Calculated properties

- Ni2Sc2Ge (Immm): DFT (r2SCAN) mean atomic volume 15.7 Å^3/atom
- CdSb2Br2 (P-3m1): rev-vdW-DF2 net magnetization 0.00 μB per atom